r2SCAN+U and HSE06 gives Zr9VO20 in P1 a largest longitudinal e of 0.50 C/m², a largest longitudinal d of 13.6 pC/N, a largest shear d of 18.6 pC/N, a size of hydrostatic d of 4.5 pC/N, a largest longitudinal g of 101 mV m/N and a largest thickness coupling k2 of 1.3 %.

MS1 gives Ga2TaSbO8 in Cmmm a calculated widest gap near the Fermi level of 2.154 eV and a calculated gap between filled and empty levels of 2.154 eV.

r2SCAN+rVV10 predicts that CsRb2Ag2Cl7 in I4/mmm has an electrons per atom (filled shells, Cl 3p) of 5.6 and a band centre from the Fermi level (filled shells, Cl 3p) of -2.22 eV.

r2SCAN predicts that AgCuCdSiTe4 in I-4 has a band gap's slope at 300 K (by vibrations at a fixed lattice) of -0.13 meV/K, a band gap's zero point shift (by vibrations at a fixed lattice) of -23 meV and a band gap's shift at 300 K (by vibrations at a fixed lattice) of -51 meV.

r2SCAN gives BaSr4Au2 in P2_1/m a cohesive energy of 2.74 eV/atom, a density of 5.06 g/cm³ and a formation energy with spin-orbit coupling of -0.455 eV/atom.

r2SCAN+rVV10 gives a cobalt atom occupying a palladium lattice site (next to 8 Pd and 4 Sc) in ScHfPd6 in P4/mmm (1 out of 24) (remark: doubtful) a substitution energy of 1.33 eV.

r2SCAN gives Y2Co4AlGe3 in P-4m2 a plasma frequency of 2.26 eV, a rms Fermi velocity of 2.08 ×10⁵ m/s, a resistivity times mean free path of 21.9 ×10⁻¹⁶ Ω m², a lowest plasma frequency of 1.88 eV, a highest plasma frequency of 2.43 eV and a resistivity times mean free path along best axis of 19.4 ×10⁻¹⁶ Ω m².

r2SCAN predicts that Ba3GaSb2O9 in P-3m1 has a states at the Fermi level of 0.050 per eV per atom.

r2SCAN predicts that Mg2IrAg in P4/mmm has a formation energy of -0.31 eV per atom.

r2SCAN+rVV10 predicts that La4Ga2Sn5 in P2/m has a density of 6.87 g/cm³, an energy above competing phases of 9 meV/atom, a cohesive energy of 4.48 eV/atom and a states at Fermi level of 0.29 per eV per atom.

r2SCAN predicts that TiCo4Ga3 in I4/mmm has a shear modulus of 101 GPa and a Young's modulus of 255 GPa.

PET-OMat-S (machine-learned potential) predicts that CaV2Se4 in C2/m has a lowest optical phonon at the zone centre (negative if imaginary) of 103.8 cm⁻¹.